Calculated properties

Within r2SCAN+rVV10, monoclinic AuSbP₂F₁₂ (P2₁/c, monoclinic) is found to have a convex hull distance ΔE_hull of 111 meV atom⁻¹, a cohesive energy of 3.95 eV atom⁻¹, a calculated density of 4.16 g/cm³ and a DFT+SOC formation energy of -2.423 eV atom⁻¹. orthorhombic CoLi₄F₇ (Imm2, orthorhombic) was studied in r2SCAN+U, where its convex hull distance ΔE_hull equals 42 meV atom⁻¹ and its calculated density equals 2.61 g/cm³. monoclinic GaCsSe₃ (P2₁/c, monoclinic) was studied in r2SCAN+rVV10, where its convex hull distance ΔE_hull equals 5 meV atom⁻¹, its cohesive energy equals 3.32 eV atom⁻¹ and its calculated density equals 4.60 g/cm³. Ce2Cu2O2TeSe (P4mm) was studied in DFT-r2SCAN, where its convex hull distance ΔE_hull equals 33 meV atom⁻¹, its cohesive energy equals 5.37 eV atom⁻¹, its calculated density equals 7.11 g/cm³ and its DFT+SOC formation energy equals -2.086 eV atom⁻¹. triclinic C₄H₁₀BClN₂O (P-1, triclinic) was studied in r2SCAN+rVV10, where its convex hull distance ΔE_hull equals 453 meV atom⁻¹, its cohesive energy equals 4.08 eV atom⁻¹ and its calculated density equals 1.37 g/cm³. Within DFT-r2SCAN, hexagonal Am₂O₃ is found to have a convex hull distance ΔE_hull of 26 meV atom⁻¹, a cohesive energy of 5.81 eV atom⁻¹, a calculated density of 12.01 g/cm³ and a DFT+SOC formation energy of -3.258 eV atom⁻¹. Measurements on Am2O3 (P-3m1) find a density of 11.77 g/cm³ (α, hexagonal). Measurements on AmO1.5 (alloy, hexagonal, P-3m1) find a formation enthalpy of -845 kJ/mol (298 K, solution microcalorimetry). Within r2SCAN+rVV10, orthorhombic ZnBa₂As₂ (Ibam, orthorhombic) is found to have a convex hull distance ΔE_hull of 0.0 meV atom⁻¹, a cohesive energy of 3.62 eV atom⁻¹ and a calculated density of 5.39 g/cm³. orthorhombic Ag₂YTmSe₄ (Cmm2, orthorhombic) was studied in DFT-r2SCAN (remark: 4f levels left out), where its convex hull distance ΔE_hull equals 0.0 meV atom⁻¹ and its calculated density equals 6.79 g/cm³. triclinic InPS₄ (P-1, triclinic) was studied in r2SCAN+rVV10, where its convex hull distance ΔE_hull equals 32 meV atom⁻¹, its cohesive energy equals 3.54 eV atom⁻¹ and its calculated density equals 3.27 g/cm³. Experiment gives InPS4 (tetragonal, I-4) a density of 3.177 g/cm³ (calculated from X-ray cell). Within DFT-r2SCAN, monoclinic ZnMoO₄·H₂O (C2/c, monoclinic) is found to have a convex hull distance ΔE_hull of 9 meV atom⁻¹, a cohesive energy of 4.55 eV atom⁻¹ and a calculated density of 3.75 g/cm³. triclinic Sn₂S₃O₁₂ (P-1, triclinic) was studied in DFT-r2SCAN, where its convex hull distance ΔE_hull equals 1 meV atom⁻¹, its cohesive energy equals 4.38 eV atom⁻¹, its calculated density equals 3.76 g/cm³ and its DFT+SOC formation energy equals -1.466 eV atom⁻¹. Within DFT-r2SCAN, TlCrAsO6 (C2) is found to have a convex hull distance ΔE_hull of 35 meV atom⁻¹, a cohesive energy of 4.29 eV atom⁻¹, a calculated density of 7.08 g/cm³ and a DFT+SOC formation energy of -1.448 eV atom⁻¹.